Computed values

Calculations on O_N–B_Si in β-trisilicon tetranitride with PBE0 yield a pair binding energy for B_Si (q = -1) + O_N (q = +1) ⇌ (B_Si–O_N) (q = 0) (energy released on pairing) of 1.92 eV.
Calculations on N on B's site next to a vacancy of B in h-BN (P63/mmc) with PBE0 (remark: N_B–v_B(+2) may not be converged; N_B(+2) may not be converged; v_B can rearrange into a lower defect) yield a pair binding energy for N_B (q = +2) + Vac_B (q = 0) ⇌ (N_B–Vac_B) (q = +2) (energy released on pairing) of 3.87 eV.